DFT results

monoclinic Ga2Sr4SiGeN2 (space group Pm)
functional: DFT-PBEsol
volume of the unit cell: 226.4 Å³
number of formula units Z: 1
volume per atom: 22.64 Å³

orthorhombic W2MoZrN2 (space group Amm2)
functional: MACE-MPA-0 (machine-learned potential)
volume of the unit cell: 160.2 Å³
number of atoms in the cell: 12

orthorhombic In3Mg2Dy (space group Cmmm)
functional: DFT-r2SCAN
volume of the unit cell (Z = 2): 280.9 Å³

rhombohedral Sn2Hf5 (space group R-3m)
functional: DFT-r2SCAN
volume of the unit cell (hexagonal axes, 21 atoms): 455.9 Å³

tetragonal Hg2Cu9Ge (space group P4/mmm)
functional: MACE-MPA-0 (machine-learned potential)
volume of the unit cell (Z = 1): 166.0 Å³

tetragonal Au2NbTa (space group P4/mmm)
functional: MS0
volume of the unit cell: 67.60 Å³
number of formula units Z: 1

orthorhombic ordered In0.2Ga0.8P (space group Imm2)
functional: SevenNet-l3i5 (machine-learned potential)
volume of the unit cell: 437.6 Å³
number of atoms in the cell: 20

RbPd2F5 (space group Imma)
functional: r²SCAN+rVV10
volume of the unit cell (Z = 4): 504.3 Å³